We ran r²SCAN on MgGeB2O6 (R-3) (calculated at 600 K) and found that its κ_lat (a axis) is 10 W/(m K), its b-axis lattice thermal conductivity is 10 W/(m K) and its κL,c is 6.2 W/(m K).
We ran r²SCAN on Tb2SrO4 (Pnma) (calculated at 600 K) and found that its phonon thermal conductivity (κph) is 2.1 W/(m K), its isotopically pure lattice thermal conductivity is 2.1 W/(m K), its lattice thermal conductivity including grain-boundary scattering (100 nm grains) is 1.8 W/(m K), its lattice component of thermal diffusivity is 0.79 mm²/s, its heat capacity at constant volume (Cv) is 2.68 MJ/(m³ K) and its anharmonic linewidth/frequency (heat-capacity-weighted, %) is 6.8.
When InLiSiO4 olivine (calculated at 300 K) is calculated with r²SCAN, the phonon thermal conductivity (κph) is 4.0 W/(m K), the isotopically pure lattice thermal conductivity is 4.0 W/(m K), the lattice thermal conductivity including grain-boundary scattering (100 nm grains) is 2.9 W/(m K), the lattice component of thermal diffusivity is 1.5 mm²/s and the heat capacity at constant volume (Cv) is 2.64 MJ/(m³ K).
We ran r²SCAN on Zr3Gd4O12 (P1) (calculated at 300 K) and found that its κ_lat (a axis) is 2.8 W/(m K), its b-axis lattice thermal conductivity is 2.3 W/(m K) and its κL,c is 2.1 W/(m K).
When lead sesquioxide (P21/c) (calculated at 600 K) is calculated with r²SCAN, the phonon thermal conductivity (κph) is 1.2 W/(m K), the isotopically pure lattice thermal conductivity is 1.2 W/(m K), the lattice thermal conductivity including grain-boundary scattering (100 nm grains) is 1.1 W/(m K), the lattice component of thermal diffusivity is 0.49 mm²/s, the heat capacity at constant volume (Cv) is 2.54 MJ/(m³ K) and the anharmonic linewidth/frequency (heat-capacity-weighted, %) is 7.9.
When BaTb2O4 (Pnma) (at 600 K) is calculated with r²SCAN, the phonon thermal conductivity (κph) is 2.8 W/(m K), the isotopically pure lattice thermal conductivity is 2.8 W/(m K), the lattice thermal conductivity including grain-boundary scattering (100 nm grains) is 2.3 W/(m K), the lattice component of thermal diffusivity is 1.1 mm²/s, the heat capacity at constant volume (Cv) is 2.52 MJ/(m³ K) and the anharmonic linewidth/frequency (heat-capacity-weighted, %) is 5.5.
When CuTlAsO4 (C2/c) (calculated at 300 K) is calculated with r²SCAN, the κ_lat (a axis) is 1.1 W/(m K), the b-axis lattice thermal conductivity is 1.4 W/(m K) and the κL,c is 0.61 W/(m K).
We ran r²SCAN+U on HfVO4 (C2/m) (at 300 K) and found that its phonon thermal conductivity (κph) is 7.5 W/(m K), its isotopically pure lattice thermal conductivity is 7.5 W/(m K), its lattice thermal conductivity including grain-boundary scattering (100 nm grains) is 4.7 W/(m K), its lattice component of thermal diffusivity is 3.1 mm²/s, its heat capacity at constant volume (Cv) is 2.38 MJ/(m³ K) and its anharmonic linewidth/frequency (heat-capacity-weighted, %) is 2.3.
We ran r²SCAN on Zr3WN6 (Cmc21) (at 300 K) and found that its κ_lat (a axis) is 7.1 W/(m K), its b-axis lattice thermal conductivity is 4.6 W/(m K) and its κL,c is 7.7 W/(m K).
We ran r²SCAN+U+rVV10 on MoSeCl3 (C2/c) (calculated at 300 K) and found that its κ_lat (a axis) is 1.4 W/(m K), its b-axis lattice thermal conductivity is 0.74 W/(m K) and its κL,c is 1.8 W/(m K).
We ran r²SCAN on Mg2BaSi2O7 (C2/c) (calculated at 300 K) and found that its κ_lat (a axis) is 1.3 W/(m K), its b-axis lattice thermal conductivity is 1.9 W/(m K) and its κL,c is 2.1 W/(m K).
We ran r²SCAN+U on monoclinic lanthanum nickel manganite (calculated at 600 K) and found that its phonon thermal conductivity (κph) is 2.2 W/(m K), its isotopically pure lattice thermal conductivity is 2.2 W/(m K), its lattice thermal conductivity including grain-boundary scattering (100 nm grains) is 1.9 W/(m K), its lattice component of thermal diffusivity is 0.66 mm²/s, its heat capacity at constant volume (Cv) is 3.33 MJ/(m³ K) and its anharmonic linewidth/frequency (heat-capacity-weighted, %) is 5.3.